Computed values

Crystal  Symmetry  Case  Method  WF [eV]
Al2NbTi3C2  P3m1, #156  (10-10)-oriented surface, top layer Al (out of Ti2Al), then TiNb (out of TiNbAl) and 2 C  DFT-r2SCAN  4.2
MnZrS3  P21/m  (100) surface, 13.9 Å film  DFT-PBEsol  5.0